Simulation summary

crystal  symmetry  system  theory  remark  result  measured
ordered Ga0.5Al0.5Sb  P-4m2  -  r²SCAN  signs depend on the cell's orientation  second-harmonic coefficient (d31) -160 pm/V  -
Hf1 O2  P21212  -  r2SCAN shifted to the HSE06 gap  -  refractive index at 589 nm (along a) 2.10; refractive index at 589 nm (along b) 2.19; refractive index at 589 nm (along c) 2.20  Hf1 O2 (phase not stated): refractive index = 2.122 (at 589 nm), refractive index = 1.95 (infrared)
Ca2 Mg1 Pt2  Immm  -  r²SCAN  -  phonon energy below which half of the resistivity at 77 K lies 9.9 meV  -
Co1 Ni1 Pt1 Ti1  Pmmm  -  r2SCAN + SOC  -  orbital moments (spins along c, Co) 0.054 μB; orbital moments (spins along c, Pt) 0.031 μB; orbital moments (spins along b, Ti) -0.007 μB  -
Bi1 O3 Sr1  R3  n-type carriers  r2SCAN + SOC  -  Seebeck coefficient at 600 K (doping 1e+18 per cm³) -781 μV/K; Seebeck coefficient at 600 K (doping 1e+19 per cm³) -583 μV/K; Seebeck coefficient at 600 K (doping 1e+20 per cm³) -384 μV/K; Seebeck coefficient at 600 K (doping 1e+21 per cm³) -185 μV/K  -
As1 Ga3 Se1 Te2  Cm  n-type carriers  HSE06 + SOC  -  highest power factor over relaxation time (with a coefficient of at least 100 microvolt per K, 300 K) 7.7 ×10¹⁰ W/(m K² s)  -
B1 Co2  Fddd  -  PBEsol  -  electron phonon coupling lambda (carriers by spin, minority) 0.47; transport electron phonon coupling (carriers by spin, minority) 0.47  -
Cu5 Ga7 La1  Imm2  -  r²SCAN  -  states at the Fermi level per eV per atom of its element (La 5d) 0.46; states at the Fermi level per eV per atom of its element (La 4f) 0.099; states at the Fermi level per eV per atom of its element (Cu 3d) 0.080; states at the Fermi level per eV per atom of its element (Ga 4s) 0.065; states at the Fermi level per eV per atom of its element (Ga 4p) 0.21  -
Dy2 Tb3 Te6  C2/m  -  r²SCAN  -  resistivity at 300 K 41 μΩ cm  -
Au1 Eu1 F1 Te1  P4/nmm  -  PBEsol  -  theoretical band gap 0.0 eV  -
Al2 Au1 Cu1 O4  P-6m2  -  r²SCAN  signs depend on the cell's orientation  electrons' part of the Pockels coefficient (r22) -0.01 pm/V  -
Fm-3m LaMg3(100) on I4/mmm Bi2O2Se(112)  -  -  r2SCAN+rVV10  this method failed a lab check: work of separation  work of separation 2.29 J/m²  -
Ag4 Cl3 F1  Pmmn  -  r2SCAN + SOC  -  valence spin splitting 0.00 meV; valence spin splitting coefficient α 0.00 eV Å; conduction spin splitting 0.00 meV; conduction spin splitting coefficient α 0.00 eV Å  -
Co2 Li2 O12 S3  Pbcn  -  r2SCAN+U  -  density 3.04 g/cm³; energy above competing phases 19 meV/atom  -
ordered ZnTe0.5Se0.5  Cm  Se_i defect  HSE06  -  transition level above valence band (+2/0) 0.27 eV; transition level below conduction band (+2/0) 1.83 eV  -
Au1 Li3 S2  Ibam  -  r²SCAN  -  elastic constant (C44) 19.7 GPa; elastic constant (C55) 19.9 GPa; elastic constant (C66) 38.1 GPa  -